Simulation summary

DFT-r2SCAN run on monoclinic GaInCa2F8 (P2/m) finished: average partial charge on calcium by Bader partitioning = 1.70 e, average partial charge on indium by Bader partitioning = 0.96 e, average partial charge on gallium by Bader partitioning = 2.21 e, average partial charge on fluorine by Bader partitioning = -0.82 e
DFT-r2SCAN run on tetragonal Re3Sc2Si4 (P41212) finished: average partial charge on scandium by Bader partitioning = 1.55 e, average partial charge on rhenium by Bader partitioning = -0.77 e, average partial charge on silicon by Bader partitioning = -0.20 e
r2SCAN+rVV10 run on orthorhombic Bi2In2La (Cmcm) finished: average partial charge on lanthanum by Bader partitioning = 1.42 e, average partial charge on indium by Bader partitioning = -0.01 e, average partial charge on bismuth by Bader partitioning = -0.71 e
r2SCAN+rVV10 run on HfTe5 (Cmcm) finished: average partial charge on hafnium by Bader partitioning = 1.75 e, average partial charge on tellurium by Bader partitioning = -0.35 e
DFT-r2SCAN run on SrMg6Si2 (P4/mmm) finished: average partial charge on strontium by Bader partitioning = 1.36 e, average partial charge on magnesium by Bader partitioning = 0.57 e, average partial charge on silicon by Bader partitioning = -2.38 e
DFT-r2SCAN run on tetragonal TiZrHf2N (P4/mmm) finished: average partial charge on hafnium by Bader partitioning = 0.58 e, average partial charge on zirconium by Bader partitioning = 0.12 e, average partial charge on titanium by Bader partitioning = 0.77 e, average partial charge on nitrogen by Bader partitioning = -2.05 e
DFT-r2SCAN run on cubic CeSrF6 (Fm-3m) finished: average partial charge on strontium by Bader partitioning = 1.76 e, average partial charge on cerium by Bader partitioning = 2.67 e, average partial charge on fluorine by Bader partitioning = -0.74 e
DFT-r2SCAN run on tetragonal GaInCu2Pd2Ti2 (P-4m2) finished: average partial charge on titanium by Bader partitioning = 1.42 e, average partial charge on palladium by Bader partitioning = -1.14 e, average partial charge on copper by Bader partitioning = -0.43 e, average partial charge on indium by Bader partitioning = 0.13 e, average partial charge on gallium by Bader partitioning = 0.15 e
DFT-r2SCAN run on GdMgAu (P-62m) finished: average partial charge on gadolinium by Bader partitioning = 1.46 e, average partial charge on magnesium by Bader partitioning = 1.38 e, average partial charge on gold by Bader partitioning = -2.84 e
DFT-r2SCAN run on hexagonal InAuHo (P-62m) finished: average partial charge on holmium by Bader partitioning = 1.64 e, average partial charge on gold by Bader partitioning = -1.64 e, average partial charge on indium by Bader partitioning = 0.00 e
DFT-r2SCAN run on SrCuSeF (P4/nmm) finished: average partial charge on strontium by Bader partitioning = 1.62 e, average partial charge on copper by Bader partitioning = 0.34 e, average partial charge on selenium by Bader partitioning = -1.09 e, average partial charge on fluorine by Bader partitioning = -0.86 e
r2SCAN+rVV10 run on TlAg2SbCl6 (R-3) finished: average partial charge on thallium by Bader partitioning = 0.77 e, average partial charge on silver by Bader partitioning = 0.62 e, average partial charge on antimony by Bader partitioning = 1.69 e, average partial charge on chlorine by Bader partitioning = -0.62 e
DFT-r2SCAN run on monoclinic WHfBaN4 (P21/m) finished: average partial charge on barium by Bader partitioning = 1.52 e, average partial charge on hafnium by Bader partitioning = 2.43 e, average partial charge on tungsten by Bader partitioning = 2.33 e, average partial charge on nitrogen by Bader partitioning = -1.57 e
DFT-r2SCAN run on monoclinic GaLa2Ge6 (C2/m) finished: average partial charge on lanthanum by Bader partitioning = 1.44 e, average partial charge on gallium by Bader partitioning = 0.16 e, average partial charge on germanium by Bader partitioning = -0.51 e
DFT-r2SCAN run on orthorhombic Ni2LuLaSi4 (Amm2) finished: average partial charge on lanthanum by Bader partitioning = 1.44 e, average partial charge on lutetium by Bader partitioning = 1.69 e, average partial charge on nickel by Bader partitioning = -0.90 e, average partial charge on silicon by Bader partitioning = -0.33 e
DFT-r2SCAN run on orthorhombic GaAuCuPd (Pmmm) finished: average partial charge on palladium by Bader partitioning = -0.33 e, average partial charge on copper by Bader partitioning = 0.27 e, average partial charge on gold by Bader partitioning = -0.58 e, average partial charge on gallium by Bader partitioning = 0.64 e